First-principles data

Zr3N2 (R-3c) / r2SCAN meta-GGA / conventional cell volume (hexagonal axes, 30 atoms) 433.8 Å³